Calculated properties

When rhombohedral Li$_3$Mo$_6$NaS$_2$Se$_6$ [#146] is calculated with r²SCAN+rVV10, the conventional cell volume (hexagonal axes, 54 atoms) is 1004 Å³ and the volume per atom is 18.59 Å³.